Simulation summary

Hf2TiPd4Sb4 (space group Pm, no. 6), Mössbauer hyperfine parameters of 121Sb
functional: r²SCAN
average isomer shift relative to InSb: 1.75 mm/s

Ca9Sb3N2 (space group P-3m1, no. 164), Mössbauer hyperfine parameters of 121Sb
functional: r2SCAN+rVV10
average isomer shift relative to InSb: 1.75 mm/s